First-principles data

| compound | space group | theory | field gradient Vzz (In) [×10²¹ V/m²] | field gradient's asymmetry (In) | quadrupole coupling size (In) [MHz] | highest NQR line (In) [MHz] |
|---|---|---|---|---|---|---|
| Ag5In2F12 | C2/m | r2SCAN | -8.23 | 0.27 | 154 | 25.4 |